With r2SCAN+rVV10, we obtain for orthorhombic Rb2MgAu4Te4 [C222, no. 21] a cell volume V (22 atoms) of 717.6 Å³.
With r2SCAN+rVV10, we obtain for triclinic C4H10N14O3 [P-1, no. 2] a cell volume V of 551.2 Å³ and a number of formula units Z of 2.
Calculations on monoclinic YSc2In3Te4S2 [C2, no. 5] with r2SCAN+SOC yield a cell volume V of 704.8 Å³, a number of atoms in the cell of 24 and a volume per atom of 29.37 Å³.
Calculations on trigonal Ca2GeSe3 [P-3m1, no. 164] with GGA-PBEsol yield a cell volume V of 145.9 Å³ and a number of formula units Z of 1.
Calculations on triclinic Cd2SnPbPSb3 [P1, no. 1] with HSE06 hybrid DFT yield a cell volume V of 264.3 Å³ and a number of atoms in the cell of 8.
Calculations on hexagonal VCu2 [P6/mmm, no. 191] with r2SCAN meta-GGA yield a cell volume V (Z = 1) of 36.45 Å³.
With r2SCAN meta-GGA, we obtain for orthorhombic ScMnPt2 [Pmmm, no. 47] a cell volume V of 65.12 Å³, a number of formula units Z of 1 and a volume per atom of 16.28 Å³.
With GGA-PBE, we obtain for tetragonal LaLuAl2O6 [I-42m, no. 121] a cell volume V of 211.9 Å³, a number of atoms in the cell of 20 and a volume per atom of 10.59 Å³.
Calculations on La16MgPd15Sb32 [I-42m] with r2SCAN+rVV10 yield a cell volume V of 3284 Å³, a number of atoms in the cell of 128 and a volume per atom of 25.66 Å³.
With r2SCAN+rVV10, we obtain for AgAuSe [Pnma] a cell volume V of 261.6 Å³, a number of formula units Z of 4 and a volume per atom of 21.80 Å³.
Calculations on monoclinic HfZr2MoN4 [C2/m, no. 12] with GGA-PBEsol yield a cell volume V (Z = 2) of 179.4 Å³.
Calculations on monoclinic SnPb3Se2Te2 [C2/m, no. 12] with GGA-PBE yield a cell volume V of 518.5 Å³ and a number of atoms in the cell of 16.
Calculations on TiNb3C4 [Cmmm] with r2SCAN meta-GGA yield a cell volume V (Z = 2) of 175.8 Å³ and a volume per atom of 10.99 Å³.
Calculations on rhombohedral CrTi4S8 [R-3m, no. 166] with r2SCAN meta-GGA yield a cell volume V (hexagonal axes, 39 atoms) of 724.2 Å³ and a volume per atom of 18.57 Å³.
Calculations on Sr2PdO3 [Immm] with r2SCAN meta-GGA yield a cell volume V (Z = 2) of 180.8 Å³ and a volume per atom of 15.07 Å³.
Calculations on cubic La6LuScO2 [Fm-3m, no. 225] with HSEsol yield a cell volume V of 1056 Å³ and a number of atoms in the cell of 40.